r2SCAN+rVV10 gives PaGaBr₆ (No. 12) an electron density of states mass of 34 m_e, an effective density of conduction states at 300 K of 5.1e+21 per cm³, a distance to the next conduction band of 0.12 eV, a hole mass of 0.96 m_e, a hole mass within layers of 0.65 m_e and a hole density of states mass of 2.2 m_e.
HSE predicts that Al2BPAs2 (P3m1) (-0.5% biaxial strain in the (0001) plane) has a calculated band gap of 1.16 eV.
r²SCAN gives a-Y-Zr-O (cation ratio Y:Zr = 56:44) (remark: a learned potential made the glass) a static dielectric constant of 21.896.
r²SCAN predicts that Mo₄W₄Ta (No. 139) has a nearest neighbours (Mo–Mo) of 2.70 Å, a nearest neighbours (W–W) of 2.74 Å and a nearest neighbours (Ta–Mo) of 2.77 Å.
r2SCAN + SOC gives SnTiY₂O₇ (No. 74) a valence spin splitting of 0.00 meV, a valence spin splitting coefficient α of 0.00 eV Å, a conduction spin splitting of 0.00 meV and a conduction spin splitting coefficient α of 0.00 eV Å.
r²SCAN predicts that Sr2Pd2In (Fdd2) has a states at the Fermi level of 0.57 per eV per atom.
r²SCAN gives Na4Cr3UO14 (P-1) a bulk modulus of 31 GPa.
r²SCAN gives CoSi₆₄ (No. 166) an energy above hull of 44 meV/atom, a cohesive energy of 4.64 eV/atom and a density of 2.38 g/cm³.
r²SCAN gives Sn₄Cu₄Sr₃ (No. 217) a unscreened plasma energy of free electrons of 3.63 eV, a lowest plasmon of 12.32 eV, a plasmonic quality −ε1/ε2 at 633 nm of 0.27, a sunlight absorbed by an opaque piece of 40 %, a daylight through a 10 nm film of 31 % and a mean interband ε2 from 800 to 2500 nm of 33.
PET-OMat-S (machine-learned potential) gives Ta₃MgB₈ (No. 191) an elastic constant C44 of 136.5 GPa, a Poisson's ratio (Hill average) of 0.211, a longitudinal speed of sound in a polycrystal of 6.983 km/s, a transverse speed of sound in a polycrystal of 4.225 km/s and an elastic Debye temperature of 660.5 K.
PBE+D3 gives Ga₄Pb₄GeS₁₂ (No. 114) a formation energy of -0.64 eV/atom.
r2SCAN + SOC predicts that holes in Rb2Be2Si2O7 (Pnn2) has a Seebeck coefficient at 900 K (doping 1e+18 per cm³) of 816 μV/K, a Seebeck coefficient at 900 K (doping 1e+19 per cm³) of 618 μV/K, a Seebeck coefficient at 900 K (doping 1e+20 per cm³) of 420 μV/K and a Seebeck coefficient at 900 K (doping 1e+21 per cm³) of 227 μV/K.
r²SCAN gives Al₃UC₃ (No. 194) a volume of 12.5 Å³/atom.
HSE gives KRbO₂ (No. 15) a lattice constant a of 6.933 Å, a lattice constant b of 7.195 Å, a lattice constant c of 6.688 Å, a density of 3.124 g/cm³, a mean distance to the nearest neighbour of 2.108 Å and a β of the conventional cell of 93.82 °.
r²SCAN predicts that the (11-20) surface of MgAg3In3 (R-3) has a work function of 4.19 eV.
r2SCAN+D3(BJ) predicts that gray arsenic (ε_biax = +2.4% in the (0001) plane, all other strains zero) (remark: without LO-TO splitting) has a highest zone-center phonon frequency of 248 cm-1. As measured, unstrained As (R-3m) has a highest zone-centre phonon of 257 cm⁻¹ (A1g mode, crystalline As, Raman spectroscopy).